{"formula": "Ga7AlP8", "sg": "#216", "case": "T = 600 K", "xc": "r2SCAN", "phonon thermal conductivity (κ_ph) [W/(m·K)]": 27, "isotope-pure lattice thermal conductivity (LTC) [W/(m·K)]": 28, "lattice contribution to the thermal conductivity with 100 nm grains [W/(m·K)]": 8.7, "lattice thermal diffusivity [mm²/s]": 14, "volumetric heat capacity at constant volume [MJ/(m³ K)]": 1.96, "heat-capacity-weighted relative anharmonic linewidth (% of phonon frequency)": 1.4}
{"formula": "non-crystalline O-Hf-Si-N (18.2 at.% Hf, 18.2 at.% Si and 18.2 at.% N, balance O)", "case": "La at the Hf position (La_Hf), site average", "xc": "HSE06", "remark": "this method missed its lab check in oxides; a learned potential made the glass", "unrelaxed charge transition level from E_VBM, 0 → -1 in the 0 geometry [eV]": 2.11, "vertical charge transition level below the CBM, charge 0 to -1 [eV]": 2.24}
{"formula": "K2Zn3S4", "sg": "#72", "xc": "r2SCAN", "enthalpy of formation [eV/atom]": -1.15}
{"formula": "Ca3AlP3", "sg": "#64", "xc": "HSE06", "calculated minimum direct energy gap [eV]": 1.88, "calculated band gap including spin-orbit coupling [eV]": 1.88}
{"formula": "Fr2TlMo3F12", "sg": "#166", "xc": "r²SCAN+U", "Tl 6s electron count per atom (filled states)": 1.9, "occupied Tl 6s band centre relative to the VBM [eV]": -3.03, "Tl 6p electron count per atom (filled states)": 0.4, "occupied Tl 6p band centre relative to the VBM [eV]": -4.36, "Mo 4d electron count per atom (filled states)": 3.8, "occupied Mo 4d band centre relative to the VBM [eV]": -2.84}
{"formula": "CaH4C4O6", "sg": "C2221", "xc": "r2SCAN", "maximum longitudinal piezoelectric stress coefficient [C/m2]": 0.01, "longitudinal d_max [pC/N]": 0.7, "max. shear d coefficient [pC/N]": 10.1, "magnitude of d_h [pC/N]": 0.0, "maximum longitudinal piezoelectric voltage coefficient g_33* [mV m/N]": 15.2, "maximum k_t² [%]": 0.0}
{"formula": "Ca8Cu2Al", "sg": "#12", "xc": "r2SCAN", "Ca 3d contribution to N(E_F) in states per eV per Ca atom": 0.49, "Cu 3d contribution to N(E_F) in states per eV per Cu atom": 0.034, "Al 3p contribution to N(E_F) in states per eV per Al atom": 0.70}
{"formula": "RuCo2Ag", "sg": "P3m1", "xc": "r2SCAN", "remark": "without LO-TO splitting", "highest optical phonon frequency at Γ [cm^-1]": 300}
{"formula": "Na2CeYSe4", "sg": "P2/m", "xc": "r²SCAN+rVV10", "electron effective mass m* [mₑ]": 0.90}
{"formula": "BiInSn2S5", "sg": "#36", "xc": "r²SCAN+rVV10", "m_dh* [mₑ]": 3.1, "hole effective density of states (Nv) at 300 K [cm⁻³]": 1.4e+20, "energy separation between the two highest valence bands [eV]": 0.00}
{"formula": "MnCo3", "sg": "#225", "xc": "r2SCAN", "plasma frequency ω_p [eV]": 6.16, "root-mean-square Fermi velocity [×10⁵ m/s]": 4.98, "resistivity–mean free path product (ρλ) [×10⁻¹⁶ Ω m²]": 8.37, "degree of spin polarization of the current [%]": 67}
{"formula": "BaAlRhO4", "sg": "#7", "xc": "r2SCAN", "density [g/cc]": 5.44, "E_compound − E_competing phases [meV atom⁻¹]": 123, "E_coh per atom [eV/atom]": 5.53}
{"formula": "potassium pentafluorotellurate(IV)", "sg": "#57", "xc": "r2SCAN", "remark": "without LO-TO splitting", "highest optical phonon frequency at Γ [cm^-1]": 622}
{"formula": "TaSiTe", "sg": "#129", "xc": "r²SCAN+rVV10", "calculated band gap including spin-orbit coupling [eV]": 0.00}
{"formula": "SrZrN2", "sg": "#166", "xc": "r2SCAN", "calculated minimum vertical band gap [eV]": 1.128}
{"formula": "SrCa8Pd6", "sg": "#148", "xc": "r2SCAN", "imaginary part of the interband dielectric function at 0.5 eV": 34, "imaginary part of the interband dielectric function at 0.75 eV": 41, "imaginary part of the interband dielectric function at 1 eV": 51, "imaginary part of the interband dielectric function at 1.25 eV": 30, "imaginary part of the interband dielectric function at 1.5 eV": 16, "imaginary part of the interband dielectric function at 2 eV": 8.9}
{"formula": "SrIr3Al2", "sg": "P6/mmm", "xc": "r2SCAN", "V/N [A^3/atom]": 17.6}
{"formula": "SrCd2As2", "sg": "#164", "xc": "HSE06 + SOC", "relaxation-time-normalized electrical conductivity of the undoped crystal at 600 K [×10¹⁸ per Ω m s]": 0.00066, "relaxation-time-normalized electrical conductivity of the undoped crystal at 900 K [×10¹⁸ per Ω m s]": 0.020}
{"formula": "TiGeO4", "sg": "#65", "xc": "an independent-particle absorption spectrum (r²SCAN, shifted to HSE06's gap)", "calculated energy of the absorption threshold above the fundamental gap [eV]": 0.70, "589 nm birefringence": 0.175, "n at 589 nm": 2.26}
{"formula": "Hf2Co3Al", "sg": "#166", "xc": "HSE06", "lowest ω_opt(Γ) (< 0 if imaginary) [cm^-1]": 91.91}
{"formula": "K2Se2O7", "sg": "#15", "case": "conduction electrons", "xc": "HSE06 + SOC", "thermopower at 900 K for a doping level of 1e+18 cm⁻³ [μV K⁻¹]": -593, "thermopower at 900 K for a doping level of 1e+19 cm⁻³ [μV K⁻¹]": -396, "thermopower at 900 K for a doping level of 1e+20 cm⁻³ [μV K⁻¹]": -206, "thermopower at 900 K for a doping level of 1e+21 cm⁻³ [μV K⁻¹]": -55}
{"formula": "MgMn3Te4", "sg": "P-4m2", "xc": "r²SCAN+rVV10", "remark": "without LO-TO splitting", "highest optical phonon frequency at Γ [cm^-1]": 283}
{"formula": "NiCr(PO4)2", "sg": "#11", "xc": "r²SCAN+U", "C11 [GPa]": 143, "C12 [GPa]": 4.7, "C13 [GPa]": 35.5, "C22 [GPa]": 144, "C23 [GPa]": 1.9, "C33 [GPa]": 149}
{"formula": "Mn2Pt8Zn", "sg": "#12", "xc": "r2SCAN", "unsigned on-site spin magnetic moment (Mn, w/ SOC) [Bohr magnetons]": 3.98}